Simulation summary

Formula  Symmetry  Method  Remark  Result
HfSe2BrCl  P1  r2SCAN  doubtful: it includes the strain energy of another functional's geometry  energy of mixing from HfSe2Cl2 and HfSe2Br2 in the P-1 structure 3.478 meV/atom
Hg2GeSiAs4  I-4  SOGGA  without LO-TO splitting  highest zone-center phonon frequency 368 cm⁻¹
GaRhTi2  Cmmm, #65  r2SCAN  -  nearest neighbours (Ti–Ga) 2.75 Å; nearest neighbours (Ti–Rh) 2.75 Å
LaPt2Y  Amm2, #38  PET-MAD-S 1.6 (machine-learned potential)  -  lowest optical phonon at the zone centre (negative if imaginary) 62.20 cm⁻¹